When orthorhombic Pt₂Ir₂Sr₄C₃N (#69) is calculated with DFT-PBEsol (remark: doubtful: the cell and its end members may not have kept one structure), the mixing enthalpy with respect to Pmmm Sr₂IrPtN₂ and Pmmm Sr₂IrPtC₂ is -34.10 meV atom⁻¹.